[r²SCAN+rVV10 shifted to the HSE06 gap] C6O3N6 in P63/m: onset of direct absorption at 1 per μm = 3.68 eV, theoretical onset above band gap = 0.13 eV, onset of direct absorption at 10 per μm = 4.08 eV, direct absorption at 589 nm = 0.00 per μm, efficiency of an ideal solar cell 0.5 μm thick by direct absorption = 0.6 %